Computed values

PET-OMAD-S (machine-learned potential) gives Cd3Cu in No. 123 a cell volume of 71.65 Å³ and a number of atoms in the cell of 4.

r2SCAN+rVV10 gives B2PoF6 in No. 144 a unit cell volume of 470.6 Å³ and a number of formula units Z of 3.

DFT (PBEsol) gives TiMnGaC in No. 187 a unit cell volume (8 atoms) of 94.64 Å³.

HSE06+D3(BJ) gives Hf2ZrS4Se2 in No. 156 a unit cell volume of 196.8 Å³, a number of atoms in the cell of 9 and a volume per atom of 21.86 Å³.

DFT (PBEsol) predicts that Ag2ZnGeS3Se in Cm has a unit cell volume of 345.6 Å³ and a number of formula units Z of 2.

DFT (PBEsol) predicts that UCuO4 in P21/c has a unit cell volume of 154.4 Å³, a number of atoms in the cell of 12 and a volume per atom of 12.87 Å³.

DFT (r2SCAN) predicts that lithium tungstate in No. 122 has a unit-cell volume of 351.1 Å³ and a number of formula units Z of 4.

DFT (r2SCAN) predicts that Ca3Al2P4 in No. 15 has a volume of the conventional unit cell of 801.7 Å³ and a number of atoms in the cell of 36.

revPBE0 gives SrB6 in Pm-3m a unit cell volume (7 atoms) of 74.20 Å³.

DFT (PBEsol) predicts that HfNbCSn in No. 186 has a volume of the conventional unit cell (8 atoms) of 129.0 Å³.

MACE-MPA-0 (machine-learned potential) predicts that YbPd2Si2 in No. 139 has a unit cell volume of 173.4 Å³, a number of atoms in the cell of 10 and a volume per atom of 17.34 Å³.

DFT (r2SCAN) gives calcium hafnate in No. 148 a unit-cell volume (hexagonal axes, 30 atoms) of 404.8 Å³.

DFT (r2SCAN) gives GdAg8CuHg14Ga8S32 in P1 a unit cell volume of 1507 Å³, a number of atoms in the cell of 64 and a volume per atom of 23.55 Å³.

hybrid DFT (HSE06) gives ZnBiP in No. 24 a unit cell volume of 285.9 Å³, a number of formula units Z of 4 and a volume per atom of 23.82 Å³.

DFT (PBEsol) gives Ga4NPAs2 in No. 42 a volume of the conventional unit cell (32 atoms) of 597.2 Å³.

DFT (PBEsol) predicts that Co2NiGe2Si in No. 156 has a cell volume V (6 atoms) of 69.46 Å³ and a volume per atom of 11.58 Å³.

MACE-MPA-0 (machine-learned potential) gives BaPbSn2O6 in No. 123 a unit cell volume (Z = 1) of 143.3 Å³.

MACE-MPA-0 (machine-learned potential) predicts that Ag3Pd3Sb2 in No. 119 has a volume of the unit cell (Z = 2) of 290.3 Å³ and a volume per atom of 18.14 Å³.

DFT-LDA gives magnesium silver antimonide in No. 216 a unit cell volume (12 atoms) of 262.8 Å³ and a volume per atom of 21.90 Å³.

PBE+U gives SrNiFeF7 in C2 a unit-cell volume (40 atoms) of 517.2 Å³.

SevenNet-0 (machine-learned potential) gives ordered Ba0.5Sr0.5NbO3 in No. 123 a unit cell volume (10 atoms) of 140.0 Å³.

DFT (PBEsol) gives Ga2GeO5 in Cmcm a unit cell volume (Z = 4) of 346.1 Å³ and a volume per atom of 10.82 Å³.

PET-MAD-S 1.6 (machine-learned potential) gives TaAgZn6 in No. 123 a volume of the conventional unit cell of 119.0 Å³ and a number of atoms in the cell of 8.

r2SCAN+U gives lanthanum nickel manganite in No. 12 a volume of the unit cell of 232.8 Å³ and a number of atoms in the cell of 20.